Simulation summary

Calculations on orthorhombic TaNb2C2 (Immm) with r2SCAN yield a crystal density of 9.942 g cm⁻³, a mean nearest-neighbour (NN) spacing of 2.154 Å, a length of lattice vector a of 3.106 Å, a lattice constant b of 4.498 Å, a unit-cell edge length c of 9.343 Å and a ⟨d⟩ from the Ta site to its 4 NNs of 2.195 Å.